Simulation summary

At the HSE06 hybrid DFT level, Lu₂ZrO₅ (Cmcm) (temperature: 300) shows a c-axis lattice thermal conductivity at room temperature from the Boltzmann transport equation with HSE06 of 14.19 W m-1 K-1.
According to HSE06 hybrid DFT, YGaTeO₆ (P-31c) (temperature: 300) has a c-axis lattice thermal conductivity at room temperature from the Boltzmann transport equation with HSE06 of 8.77 W m-1 K-1.
At the HSE06 hybrid DFT level, SnGe2O6 (P42/mnm) (temperature: 300) shows a c-axis lattice thermal conductivity at room temperature from the Boltzmann transport equation with HSE06 of 28.59 W m-1 K-1.
At the HSE06 hybrid DFT level, ZnTe (F-43m) (temperature: 300) shows a c-axis lattice thermal conductivity at room temperature from the Boltzmann transport equation with HSE06 of 17.26 W m-1 K-1. Experimentally, it has a thermal conductivity of 0.18 W/(cm K), or 18 W/(m K) (300 K, lattice part).
According to HSE06 hybrid DFT, Ca2Ni3O8 (C2/m) (temperature: 300) has a c-axis lattice thermal conductivity at room temperature from the Boltzmann transport equation with HSE06 of 25.42 W m-1 K-1.
At the HSE06 hybrid DFT level, ThRu₂P₂ (Pnma) (temperature: 300) shows a c-axis lattice thermal conductivity at room temperature from the Boltzmann transport equation with HSE06 of 8.96 W m-1 K-1.
At the HSE06 hybrid DFT level, AlVO₄ (Cmm2) (temperature: 300) shows a c-axis lattice thermal conductivity at room temperature from the Boltzmann transport equation with HSE06 of 15.31 W m-1 K-1.